r2SCAN+rVV10 predicts that orthorhombic AgAuO₂H₂ [#58] has a conventional cell volume (Z = 2) of 131.6 Å³.
r²SCAN gives tetragonal Au₉RhHo₅ [#107] a conventional cell volume of 604.2 Å³, a number of atoms in the cell of 30 and a volume per atom of 20.14 Å³.
GGA-PBEsol gives monoclinic SbO₅P [#15] a conventional cell volume (Z = 4) of 351.4 Å³ and a volume per atom of 12.55 Å³.
GGA-PBEsol predicts that rhombohedral CoAuS₂ [#166] has a conventional cell volume (hexagonal axes) of 195.2 Å³ and a number of atoms in the cell of 12.
HSE gives rhombohedral GaAu₂PtSc₄ [#166] a conventional cell volume (hexagonal axes, 24 atoms) of 455.1 Å³.
r²SCAN predicts that rhombohedral Ti₂WSi₂C₅ [#160] has a conventional cell volume (hexagonal axes) of 359.0 Å³ and a number of atoms in the cell of 30.
HISS predicts that hexagonal BiAgBa [#194] has a conventional cell volume (Z = 2) of 200.9 Å³.
r2SCAN+rVV10 predicts that orthorhombic RhCeSi₂ [#63] has a conventional cell volume of 291.5 Å³, a number of formula units Z of 4 and a volume per atom of 18.22 Å³.